Computed values

When Zn₄SeS₃ [Cm, #8] is calculated with PET-OMat-S (machine-learned potential), the conventional cell volume (16 atoms) is 336.8 Å³.